Calculated properties

| crystal | symmetry | system | theory | remark | result |
|---|---|---|---|---|---|
| Er2SiO5 | P21/c, No. 14 | - | DFT (r2SCAN) | - | rms displacement of Er along the a axis at 298 K 0.067 Å; root mean square displacement (RMSD) of Er along the crystallographic b axis at 298 K 0.063 Å; rms thermal displacement of Er atoms parallel to c at 298 K 0.065 Å; rms displacement of Si along the a axis at 298 K 0.061 Å; root mean square displacement (RMSD) of Si along the crystallographic b axis at 298 K 0.059 Å; rms thermal displacement of Si atoms parallel to c at 298 K 0.062 Å |
| AlAs | - | As self-interstitial | r2SCAN with HSE06 band edges | further charges may be stable | charge-state transition level (3+/1+) referenced to the VBM 0.17 eV; charge-state transition level (3+/1+) under the CBM 1.92 eV; charge-state transition level (0/1-) referenced to the VBM 1.15 eV; charge-state transition level (0/1-) under the CBM 0.95 eV |